DFT results

CdNpO₈Te₂ (No. 12) was studied in r2SCAN+rVV10, where its bulk layer spacing d equals 6.04 Å and its minimum interlayer atom–atom distance equals 2.79 Å.